Simulation summary

Calculations on electrons in Sr2Ca2Bi2O (I4/mmm) with HSE06+SOC yield a maximum PF/τ at 900 K with a Seebeck coefficient of at least 100 μV/K in magnitude of 12 ×10¹⁰ W/(m K² s).
Calculations on holes in S3 Sb4 Se3 (P21/m, no. 11) with r2SCAN+SOC (remark: The undoped crystal's own electrons and holes change the coefficient by 10 μV/K or more up to 10¹⁸ per cm³ at 900 K, and the second set's often at heavier doping and lower temperature too. Those values hang on the gap, and on giving electrons and holes the same relaxation time. r2SCAN usually makes a gap too narrow. HSE06 gives these bands a gap of 1.47 eV) yield a maximum power factor per unit relaxation time (PF/τ) at 300 K of 6.5 ×10¹⁰ W/(m K² s), a maximum power factor per unit relaxation time (PF/τ) at 600 K of 14 ×10¹⁰ W/(m K² s) and a maximum power factor per unit relaxation time (PF/τ) at 900 K of 25 ×10¹⁰ W/(m K² s).
With r2SCAN+SOC, we obtain for negative charge carriers (e⁻) in beta-NaFeO2-type zinc germanium dinitride a maximum power factor per unit relaxation time (PF/τ) at 300 K of 1.8 ×10¹⁰ W/(m K² s), a maximum power factor per unit relaxation time (PF/τ) at 600 K of 5.0 ×10¹⁰ W/(m K² s) and a maximum power factor per unit relaxation time (PF/τ) at 900 K of 8.9 ×10¹⁰ W/(m K² s).
With r2SCAN+SOC, we obtain for holes in Ca1 O6 Te1 Zr1 (P-31c, no. 163) (remark: The holes are so heavy that they may hop rather than move in bands, which the calculation assumes) a maximum power factor per unit relaxation time (PF/τ) at 300 K of 21 ×10¹⁰ W/(m K² s), a maximum power factor per unit relaxation time (PF/τ) at 600 K of 23 ×10¹⁰ W/(m K² s) and a maximum power factor per unit relaxation time (PF/τ) at 900 K of 22 ×10¹⁰ W/(m K² s).
With r2SCAN+SOC, we obtain for negative charge carriers (e⁻) in Li3 Pr1 Sb2 (P-3m1, no. 164) (remark: The undoped crystal's own electrons and holes change the coefficient by 10 μV/K or more up to 10²⁰ per cm³ at 300 K, up to 10²⁰ at 600 K and up to 10²⁰ at 900 K, and the second set's often at heavier doping and lower temperature too. Those values hang on the overlap, and on giving electrons and holes the same relaxation time. r2SCAN can close a real gap. In the DFT code and without spin-orbit coupling, HSE06 gives these bands a gap of 0.07 eV) a maximum PF/τ at 600 K with a Seebeck coefficient of at least 100 μV/K in magnitude of 24 ×10¹⁰ W/(m K² s).
With r2SCAN+SOC, we obtain for holes in Ba3 N8 O6 P6 (P-3, no. 147) a maximum power factor per unit relaxation time (PF/τ) at 300 K of 9.0 ×10¹⁰ W/(m K² s), a maximum power factor per unit relaxation time (PF/τ) at 600 K of 16 ×10¹⁰ W/(m K² s) and a maximum power factor per unit relaxation time (PF/τ) at 900 K of 22 ×10¹⁰ W/(m K² s).
With HSE06+SOC, we obtain for holes in 2H-CuAlO2 (P63/mmc) a maximum power factor per unit relaxation time (PF/τ) at 300 K of 50 ×10¹⁰ W/(m K² s), a maximum power factor per unit relaxation time (PF/τ) at 600 K of 90 ×10¹⁰ W/(m K² s) and a maximum power factor per unit relaxation time (PF/τ) at 900 K of 110 ×10¹⁰ W/(m K² s).
With r2SCAN+SOC, we obtain for holes in skutterudite cobalt triarsenide (Im-3, no. 204) (remark: The undoped crystal's own electrons and holes change the coefficient by 10 μV/K or more up to 10¹⁹ per cm³ at 600 K and up to 10¹⁹ at 900 K, and the second set's often at heavier doping and lower temperature too. Those values hang on the gap, and on giving electrons and holes the same relaxation time. r2SCAN usually makes a gap too narrow. HSE06 gives these bands a gap of 0.58 eV) a maximum PF/τ at 600 K with a Seebeck coefficient of at least 100 μV/K in magnitude of 2.8 ×10¹⁰ W/(m K² s) and a maximum PF/τ at 900 K with a Seebeck coefficient of at least 100 μV/K in magnitude of 5.2 ×10¹⁰ W/(m K² s).
Calculations on negative charge carriers (e⁻) in O6 P2 Pd1 (Pmna, no. 53) with r2SCAN+SOC (remark: The electrons are so heavy that they may hop rather than move in bands, which the calculation assumes) yield a maximum power factor per unit relaxation time (PF/τ) at 300 K of 9.6 ×10¹⁰ W/(m K² s), a maximum power factor per unit relaxation time (PF/τ) at 600 K of 10 ×10¹⁰ W/(m K² s) and a maximum power factor per unit relaxation time (PF/τ) at 900 K of 8.8 ×10¹⁰ W/(m K² s).
With r2SCAN+SOC, we obtain for negative charge carriers (e⁻) in gallium(III) arsenate (GaAsO4) (C2221, no. 20) a maximum power factor per unit relaxation time (PF/τ) at 300 K of 2.8 ×10¹⁰ W/(m K² s), a maximum power factor per unit relaxation time (PF/τ) at 600 K of 7.8 ×10¹⁰ W/(m K² s) and a maximum power factor per unit relaxation time (PF/τ) at 900 K of 14 ×10¹⁰ W/(m K² s).
With HSE06+SOC, we obtain for holes in Ca2 S1 Se1 (R-3m, no. 166) a maximum power factor per unit relaxation time (PF/τ) at 300 K of 4.9 ×10¹⁰ W/(m K² s), a maximum power factor per unit relaxation time (PF/τ) at 600 K of 15 ×10¹⁰ W/(m K² s) and a maximum power factor per unit relaxation time (PF/τ) at 900 K of 30 ×10¹⁰ W/(m K² s).
Calculations on negative charge carriers (e⁻) in Al3 La1 O7 Sr1 (Cmm2, no. 35) with HSE06+SOC yield a maximum PF/τ at 300 K with a Seebeck coefficient of at least 100 μV/K in magnitude of 2.8 ×10¹⁰ W/(m K² s).
Calculations on holes in zeolite Li-ABW (LiAlSiO4·H2O) with HSE06+SOC (remark: The holes are so heavy that they may hop rather than move in bands, which the calculation assumes) yield a maximum power factor per unit relaxation time (PF/τ) at 300 K of 9.8 ×10¹⁰ W/(m K² s), a maximum power factor per unit relaxation time (PF/τ) at 600 K of 12 ×10¹⁰ W/(m K² s) and a maximum power factor per unit relaxation time (PF/τ) at 900 K of 13 ×10¹⁰ W/(m K² s).
Calculations on negative charge carriers (e⁻) in monoclinic zinc diarsenide with HSE06+SOC yield a maximum PF/τ at 300 K with a Seebeck coefficient of at least 100 μV/K in magnitude of 1.8 ×10¹⁰ W/(m K² s).
Calculations on holes in arsenic dioxide (AsO2) (Pnma, no. 62) with r2SCAN+SOC yield a maximum power factor per unit relaxation time (PF/τ) at 300 K of 16 ×10¹⁰ W/(m K² s), a maximum power factor per unit relaxation time (PF/τ) at 600 K of 21 ×10¹⁰ W/(m K² s) and a maximum power factor per unit relaxation time (PF/τ) at 900 K of 21 ×10¹⁰ W/(m K² s).
Calculations on holes in barium metatantalate (BaTa2O6) (P-31m, no. 162) with HSE06+SOC yield a maximum PF/τ at 300 K with a Seebeck coefficient of at least 100 μV/K in magnitude of 4.2 ×10¹⁰ W/(m K² s).
With HSE06+SOC, we obtain for holes in alpha-lithium boronitride a maximum power factor per unit relaxation time (PF/τ) at 300 K of 23 ×10¹⁰ W/(m K² s), a maximum power factor per unit relaxation time (PF/τ) at 600 K of 42 ×10¹⁰ W/(m K² s) and a maximum power factor per unit relaxation time (PF/τ) at 900 K of 60 ×10¹⁰ W/(m K² s).
Calculations on negative charge carriers (e⁻) in Ba2 H4 Pd1 (Pnma, no. 62) with HSE06+SOC yield a maximum PF/τ at 300 K with a Seebeck coefficient of at least 100 μV/K in magnitude of 13 ×10¹⁰ W/(m K² s).
With r2SCAN+SOC, we obtain for negative charge carriers (e⁻) in F8 In2 Mg3 (C2/m, no. 12) a maximum power factor per unit relaxation time (PF/τ) at 300 K of 13 ×10¹⁰ W/(m K² s), a maximum power factor per unit relaxation time (PF/τ) at 600 K of 35 ×10¹⁰ W/(m K² s) and a maximum power factor per unit relaxation time (PF/τ) at 900 K of 55 ×10¹⁰ W/(m K² s).
With HSE06+SOC, we obtain for negative charge carriers (e⁻) in Al1 Ni2 Sb1 Ti2 (I-42d, no. 122) a maximum power factor per unit relaxation time (PF/τ) at 300 K of 12 ×10¹⁰ W/(m K² s), a maximum power factor per unit relaxation time (PF/τ) at 600 K of 31 ×10¹⁰ W/(m K² s) and a maximum power factor per unit relaxation time (PF/τ) at 900 K of 52 ×10¹⁰ W/(m K² s).
Calculations on holes in O4 Rh1 Sc1 Zn1 (Imma, no. 74) with r2SCAN+SOC (remark: The undoped crystal's own electrons and holes change the coefficient by 10 μV/K or more up to 10¹⁸ per cm³ at 900 K, and the second set's often at heavier doping and lower temperature too. Those values hang on the gap, and on giving electrons and holes the same relaxation time. r2SCAN usually makes a gap too narrow. HSE06 gives these bands a gap of 2.66 eV) yield a maximum power factor per unit relaxation time (PF/τ) at 300 K of 8.8 ×10¹⁰ W/(m K² s), a maximum power factor per unit relaxation time (PF/τ) at 600 K of 24 ×10¹⁰ W/(m K² s) and a maximum power factor per unit relaxation time (PF/τ) at 900 K of 34 ×10¹⁰ W/(m K² s).
With r2SCAN+SOC, we obtain for electrons in Cu2SnSeS2 (Cmc21) (remark: The undoped crystal's own electrons and holes change the coefficient by 10 μV/K or more up to 10¹⁸ per cm³ at 300 K, up to 10¹⁹ at 600 K and up to 10²⁰ at 900 K, and the second set's often at heavier doping and lower temperature too. Those values hang on the gap, and on giving electrons and holes the same relaxation time. r2SCAN usually makes a gap too narrow. HSE06 gives these bands a gap of 0.60 eV) a maximum power factor per unit relaxation time (PF/τ) at 300 K of 11 ×10¹⁰ W/(m K² s), a maximum power factor per unit relaxation time (PF/τ) at 600 K of 26 ×10¹⁰ W/(m K² s) and a maximum power factor per unit relaxation time (PF/τ) at 900 K of 33 ×10¹⁰ W/(m K² s).
With r2SCAN+SOC, we obtain for electrons in chalcopyrite CuGaSe2 (I-42d) (remark: The undoped crystal's own electrons and holes change the coefficient by 10 μV/K or more up to 10¹⁸ per cm³ at 900 K, and the second set's often at heavier doping and lower temperature too. Those values hang on the gap, and on giving electrons and holes the same relaxation time. r2SCAN usually makes a gap too narrow. HSE06 gives these bands a gap of 1.30 eV) a maximum power factor per unit relaxation time (PF/τ) at 300 K of 1.1 ×10¹⁰ W/(m K² s), a maximum power factor per unit relaxation time (PF/τ) at 600 K of 2.9 ×10¹⁰ W/(m K² s) and a maximum power factor per unit relaxation time (PF/τ) at 900 K of 5.6 ×10¹⁰ W/(m K² s).
With r2SCAN+SOC, we obtain for negative charge carriers (e⁻) in Ca2 Sb1 (I4/mmm, no. 139) (remark: The undoped crystal's own electrons and holes change the coefficient by 10 μV/K or more up to 10¹⁹ per cm³ at 300 K, up to 10²⁰ at 600 K and up to 10²⁰ at 900 K, and the second set's often at heavier doping and lower temperature too. Those values hang on the gap, and on giving electrons and holes the same relaxation time. r2SCAN usually makes a gap too narrow. HSE06 gives these bands a gap of 0.43 eV) a maximum PF/τ at 900 K with a Seebeck coefficient of at least 100 μV/K in magnitude of 18 ×10¹⁰ W/(m K² s).